## orthorhombic CaMnSnO4 (space group #74)
r2SCAN+U results
calculated band-gap energy: 1.07 eV

## Hg15Cd16NiO16Se16 (space group P1)
HSE06 results
calculated band-gap energy: 0.32 eV

## tetragonal AuInGeS4 (space group #82), in the AgInGeS4 lattice
B1WC results
calculated band-gap energy: 1.93 eV

## paraelectric lithium metatantalate, +2.25% shear, axes [0001] and [1-100]
HSE06 results
calculated band-gap energy: 4.77 eV
experimental value: unstrained LiTaO3 (R3c): band gap 4.7 eV

## monoclinic CuGaSe2 (CGSe) (space group #6), at 0.5 gigapascals
r2SCAN0 results
calculated band-gap energy: 1.84 eV
experimental value: CuGaSe2 (chalcopyrite, I-42d) at ambient pressure: band gap 1.63 eV (298 K)

## monoclinic CO2 (carbon dioxide) (space group #4)
HSE06 results
calculated band-gap energy: 7.13 eV

## triclinic Fe2InBr6Cl2 (space group #1)
HSE06 results
calculated band-gap energy: 1.41 eV

## orthorhombic Pd3C2 (space group #71)
r²SCAN results
calculated band-gap energy: 0.00 eV

## tetragonal MgIrGe (space group #129), (100) facet, 12.2 Å thin film
HSE12 results
calculated band-gap energy: 0.00 eV

## La4Te3 (space group I-43d)
HSE06 results
calculated band-gap energy: 0.00 eV

## monoclinic SnGe4O9 (space group #5)
r²SCAN results
calculated band-gap energy: 3.84 eV

## monoclinic CsC2AsH6Se2 (space group #15)
HSE06 results
calculated band-gap energy: 3.43 eV